Computed values

| Compound | Case | Method | Theoretical band gap [eV] | experiment |
|---|---|---|---|---|
| rock-salt magnesium oxide | at a pressure of 4.5 GPa | GW (G0W0 from PBEsol) | 7.51 | MgO (rock-salt, Fm-3m) at ambient pressure: band gap 7.8 eV (approximate) |
| MgAgAs-type LuNiSb | - | DFT-PBEsol | 0.20 | - |